Task: estimate the r2SCAN+rVV10 with HSE06 band edges result for InAs(110) (F-43m) covered by Sm(0001) (P6_3/mmc) (remark: this method failed a lab check: a barrier's change between two metals on one substrate; 4f levels left out).
Answer: electron injection barrier -0.60 eV and hole injection barrier 0.90 eV

Task: estimate the r²SCAN result for ZnSr3Ba6 (space group P2_1/m).
Answer: n(Ba 5p) per atom summed over filled states 6.0, barium 5p band centre (filled states only, Fermi level at zero) -14.68 eV, n(Zn 3d) per atom summed over filled states 10 and zinc 3d band centre (filled states only, Fermi level at zero) -7.13 eV